{"compound": "rhombohedral BaTiO3", "space_group": "R3m", "system": "Co on Ba's site", "method": "r2SCAN with HSE06 band edges", "transition level below conduction band (+2/+1) [eV]": 2.59, "transition level above valence band (+1/0) [eV]": 1.53, "transition level below conduction band (+1/0) [eV]": 2.43, "transition level above valence band (0/-1) [eV]": 3.38, "transition level below conduction band (0/-1) [eV]": 0.58}
{"compound": "Mg4Nb2O9", "space_group": "P-3c1", "system": "Ti on Nb's site", "method": "r2SCAN with HSE06 band edges", "remark": "further charges may be stable", "transition level below conduction band (+2/0) [eV]": 4.78}
{"compound": "tetragonal Cu3Ga3SiSe8", "space_group": "P-4, #81", "system": "Cr atom occupying a Cu lattice site, site 1a at 0 0 0", "method": "DD-RSH-CAM", "transition level below conduction band (+1/0) [eV]": 0.97}
{"compound": "scheelite-type LuVO4", "space_group": "I41/a", "system": "Lu vacancy", "method": "r2SCAN with HSE06 band edges", "remark": "further charges may be stable", "transition level below conduction band (+2/+1) [eV]": 3.12, "transition level above valence band (+1/-1) [eV]": 1.39, "transition level below conduction band (+1/-1) [eV]": 2.79}
{"compound": "hexagonal Ba3(BO3)P", "space_group": "P63/mmc, #194", "system": "P-on-O antisite", "method": "r2SCAN with HSE06 band edges", "remark": "further charges may be stable", "transition level below conduction band (+3/+1) [eV]": 2.15, "transition level above valence band (+1/-1) [eV]": 0.92, "transition level below conduction band (+1/-1) [eV]": 1.35}
{"compound": "monoclinic Ag4CdSi2S7", "space_group": "Cc, #9", "system": "Si vacancy, site 4a at 0.14 0.19 0.72", "method": "HSE06", "transition level below conduction band (+2/+1) [eV]": 2.33, "transition level above valence band (+1/0) [eV]": 0.31, "transition level below conduction band (+1/0) [eV]": 2.07, "transition level above valence band (0/-2) [eV]": 1.28, "transition level below conduction band (0/-2) [eV]": 1.10}
{"compound": "AlTaO4", "space_group": "I41md", "system": "interstitial Ta", "method": "r2SCAN with HSE06 band edges", "remark": "further charges may be stable", "transition level below conduction band (+5/+4) [eV]": 1.08, "transition level above valence band (+4/+2) [eV]": 3.39, "transition level below conduction band (+4/+2) [eV]": 0.89, "transition level above valence band (+2/+1) [eV]": 3.50, "transition level below conduction band (+2/+1) [eV]": 0.78}
{"compound": "anatase (titanium dioxide)", "system": "Al atom occupying a Ti lattice site", "method": "r2SCAN with HSE06 band edges", "transition level below conduction band (+3/+2) [eV]": 3.39}
{"compound": "Mg3WN4", "space_group": "Pmn21", "system": "Nb on W's site", "method": "r2SCAN with HSE06 band edges", "transition level below conduction band (+3/+2) [eV]": 4.65, "transition level above valence band (0/-1) [eV]": 0.99, "transition level below conduction band (0/-1) [eV]": 3.84}
{"compound": "tetragonal BaZrN2", "space_group": "P4/nmm, #129", "system": "S atom occupying a N lattice site, site 2c at 0.25 0.25 0.68", "method": "r2SCAN with HSE06 band edges", "remark": "further charges may be stable", "transition level below conduction band (+1/0) [eV]": 0.00}
{"compound": "monoclinic antimony trisulfide (Sb2S3)", "space_group": "C2/m, #12", "system": "Mn atom occupying a Sb lattice site, site 4i at 0.13 0 0.49", "method": "r2SCAN+rVV10 with HSE06 band edges", "remark": "further charges may be stable", "transition level below conduction band (+1/0) [eV]": 1.38, "transition level above valence band (0/-1) [eV]": 0.61, "transition level below conduction band (0/-1) [eV]": 0.99}
{"compound": "rhombohedral ordered Sn0.125Ge0.875Te", "space_group": "R3m, #160", "system": "Sb atom occupying a Sn lattice site", "method": "r2SCAN+rVV10 with HSE06 band edges", "remark": "further charges may be stable", "transition level below conduction band (+1/0) [eV]": 0.08}